PdPt₃Se₈ in R3̄m, No. 166, electron carriers by HSE06 + SOC → Seebeck coefficient at 300 K (doping 1e+18 per cm³) -102 μV/K, Seebeck coefficient at 300 K (doping 1e+19 per cm³) -158 μV/K, Seebeck coefficient at 300 K (doping 1e+20 per cm³) -81 μV/K, Seebeck coefficient at 300 K (doping 1e+21 per cm³) -23 μV/K
AgAl₅Se₈ in P4̄2m, No. 111, valence-band holes by HSE06 + SOC → Seebeck coefficient at 300 K (doping 1e+18 per cm³) 629 μV/K, Seebeck coefficient at 300 K (doping 1e+19 per cm³) 431 μV/K, Seebeck coefficient at 300 K (doping 1e+20 per cm³) 233 μV/K, Seebeck coefficient at 300 K (doping 1e+21 per cm³) 56 μV/K
BaSi2O5 in C2/c, electrons by HSE06 + SOC → Seebeck coefficient at 300 K (doping 1e+18 per cm³) -398 μV/K, Seebeck coefficient at 300 K (doping 1e+19 per cm³) -207 μV/K
CaHfSiO5 in C2/c, electrons by r²SCAN + SOC → Seebeck coefficient at 300 K (doping 1e+18 per cm³) -488 μV/K, Seebeck coefficient at 300 K (doping 1e+19 per cm³) -293 μV/K, Seebeck coefficient at 300 K (doping 1e+20 per cm³) -126 μV/K, Seebeck coefficient at 300 K (doping 1e+21 per cm³) -44 μV/K
Ca2AsPO7 in Cm, holes by HSE06 + SOC → Seebeck coefficient at 300 K (doping 1e+18 per cm³) 681 μV/K, Seebeck coefficient at 300 K (doping 1e+19 per cm³) 483 μV/K, Seebeck coefficient at 300 K (doping 1e+20 per cm³) 287 μV/K, Seebeck coefficient at 300 K (doping 1e+21 per cm³) 111 μV/K
Cr₂H₆In₃O₁₄Rb in R3̄m, No. 166, valence-band holes by HSE06 + SOC → Seebeck coefficient at 300 K (doping 1e+18 per cm³) 573 μV/K, Seebeck coefficient at 300 K (doping 1e+19 per cm³) 375 μV/K, Seebeck coefficient at 300 K (doping 1e+20 per cm³) 182 μV/K, Seebeck coefficient at 300 K (doping 1e+21 per cm³) 20 μV/K
Ba₃IrLaO₆ in R3̄c, No. 167, electron carriers by HSE06 + SOC → Seebeck coefficient at 300 K (doping 1e+18 per cm³) -551 μV/K, Seebeck coefficient at 300 K (doping 1e+19 per cm³) -354 μV/K, Seebeck coefficient at 300 K (doping 1e+20 per cm³) -166 μV/K, Seebeck coefficient at 300 K (doping 1e+21 per cm³) -41 μV/K
ilmenite-type CuO₃V in R3̄, No. 148, valence-band holes by r²SCAN + SOC (remark: The undoped crystal's own electrons and holes change the coefficient by 10 μV/K or more up to 10¹⁹ per cm³ at 600 K and up to 10²⁰ at 900 K, and the second set's often at heavier doping and lower temperature too. Those values, of which some even have their sign reversed, hang on the gap, and on giving electrons and holes the same relaxation time. r2SCAN usually makes a gap too narrow. HSE06 gives these bands a gap of 1.43 eV) → Seebeck coefficient at 300 K (doping 1e+18 per cm³) 825 μV/K, Seebeck coefficient at 300 K (doping 1e+19 per cm³) 627 μV/K, Seebeck coefficient at 300 K (doping 1e+20 per cm³) 429 μV/K, Seebeck coefficient at 300 K (doping 1e+21 per cm³) 234 μV/K
MgZnSe2 in P-4m2, holes by r²SCAN + SOC → Seebeck coefficient at 300 K (doping 1e+18 per cm³) 550 μV/K, Seebeck coefficient at 300 K (doping 1e+19 per cm³) 354 μV/K, Seebeck coefficient at 300 K (doping 1e+20 per cm³) 172 μV/K, Seebeck coefficient at 300 K (doping 1e+21 per cm³) 59 μV/K
O₆Sc₂Sr₃ in I4/mmm, No. 139, valence-band holes by r²SCAN + SOC → Seebeck coefficient at 300 K (doping 1e+18 per cm³) 564 μV/K, Seebeck coefficient at 300 K (doping 1e+19 per cm³) 366 μV/K, Seebeck coefficient at 300 K (doping 1e+20 per cm³) 170 μV/K, Seebeck coefficient at 300 K (doping 1e+21 per cm³) 53 μV/K
silver(I) hexafluoroantimonate in Ia3̄, No. 206, valence-band holes by HSE06 + SOC (remark: The holes are so heavy that they may hop rather than move in bands, which the calculation assumes) → Seebeck coefficient at 300 K (doping 1e+18 per cm³) 766 μV/K, Seebeck coefficient at 300 K (doping 1e+19 per cm³) 568 μV/K, Seebeck coefficient at 300 K (doping 1e+20 per cm³) 371 μV/K, Seebeck coefficient at 300 K (doping 1e+21 per cm³) 181 μV/K
sodium pyrosulphate in P1̄, No. 2, electron carriers by r²SCAN + SOC → Seebeck coefficient at 300 K (doping 1e+18 per cm³) -422 μV/K, Seebeck coefficient at 300 K (doping 1e+19 per cm³) -230 μV/K, Seebeck coefficient at 300 K (doping 1e+20 per cm³) -78 μV/K